| compound | space group | method | result |
|---|---|---|---|
| rhombohedral ScZnGaO₄ | R3m | PBE | unit cell volume (hexagonal axes) 246.2 Å³; number of atoms in the cell 21 |
| orthorhombic Li₂CuBr₂Cl | Cmc2₁ | r²SCAN+rVV10 | conventional cell volume 532.6 Å³; number of formula units Z 4 |
| RbFeCl3 | Pm-3m | r2SCAN | conventional cell volume (Z = 1) 120.0 Å³ |
| rock-salt tin antimonide | Fm-3m | LDA | conventional cell volume 219.9 Å³; number of atoms in the cell 8; volume per atom 27.49 Å³ |
| triclinic CaAgF₆ | P-1 | r2SCAN | unit cell volume 110.7 Å³; number of atoms in the cell 8; volume per atom 13.84 Å³ |
| tetragonal Th₂Sn | I4/mcm | PET-MAD-S 1.6 (machine-learned potential) | cell volume V (12 atoms) 365.5 Å³; volume per atom 30.46 Å³ |
| orthorhombic Sr₃BiO₃Cl₃ | Pnma | r2SCAN | volume of the conventional unit cell 896.8 Å³; number of atoms in the cell 40 |
| trigonal SnGe₂ | P3m1 | r2SCAN | unit-cell volume 323.0 Å³; number of atoms in the cell 12 |
| Bi2Cu3O8 | P21/c | r2SCAN | conventional cell volume (26 atoms) 328.6 Å³ |
| orthorhombic Sr₄Ni₃P | Pmm2 | PET-OMat-S (machine-learned potential) | unit-cell volume (8 atoms) 208.3 Å³ |
| orthorhombic Hf₂ZrTi₃Sn₃ | Amm2 | r²SCAN+SOC | volume of the unit cell 369.6 Å³; number of formula units Z 2 |
| alpha-lithium gallate | - | PW91 | unit cell volume (hexagonal axes) 111.5 Å³; number of atoms in the cell 12 |
| monoclinic cobalt niobate | C2/m | r²SCAN+U | unit cell volume 221.2 Å³; number of formula units Z 2; volume per atom 12.29 Å³ |
| trigonal Ge₃C | P3m1 | PBE | unit cell volume 70.80 Å³; number of atoms in the cell 4 |
| rhombohedral In₇P₄As₃ | R3m | vdW-DF-C09 | cell volume (hexagonal axes, 42 atoms) 1144 Å³; volume per atom 27.23 Å³ |
| ZrCd2Sb | I-4m2 | PET-OMAD-S (machine-learned potential) | volume of the conventional unit cell (8 atoms) 170.2 Å³; volume per atom 21.28 Å³ |
| CuMnP2O8 | P21/m | PBE+U | cell volume 315.8 Å³; number of atoms in the cell 24; volume per atom 13.16 Å³ |
| trigonal Ge₃Ga₃Sb₃Se₂S | P31m | r²SCAN+D3(BJ)-ATM | volume of the conventional unit cell 324.1 Å³; number of atoms in the cell 12 |
| monoclinic antimony trisulfide | P2₁/m | r²SCAN+rVV10 | cell volume V 250.2 Å³; number of formula units Z 2 |
| AcIrH4 | C2/c | r2SCAN | volume of the conventional unit cell (Z = 4) 291.4 Å³ |
| NaBi2FeS5 | P2/m | r2SCAN | unit cell volume 445.1 Å³; number of formula units Z 2; volume per atom 24.73 Å³ |
| rhombohedral RbK₂AcI₆ | R3 | r²SCAN+rVV10 | volume of the unit cell (hexagonal axes) 1518 Å³; number of atoms in the cell 30 |
| monoclinic Te₂Se | C2 | r²SCAN+D3(BJ) | unit cell volume 188.8 Å³; number of atoms in the cell 6 |
| D022 TaPd3 | I4/mmm | CHGNet 0.3.0 (machine-learned potential) | volume of the conventional unit cell 124.9 Å³; number of atoms in the cell 8 |